DFT results

[r²SCAN+D3(BJ)] monoclinic Zr2TaSe5Te [Cm]: unit cell volume (Z = 2) = 454.3 Å³, volume per atom = 25.24 Å³
[r2SCAN] tetragonal Zn2RhO4 [P4122]: unit cell volume (28 atoms) = 304.9 Å³, volume per atom = 10.89 Å³